Calculated properties

- magnesium manganese tantalum oxide (Mg2MnTaO6) in P21/m, No. 11: r2SCAN+U total magnetization per formula unit 0.00 μ_B
- VSe2 in R3m: LDA (remark: other calculations of this phase find no net moment) total magnetization per formula unit 0.73 μ_B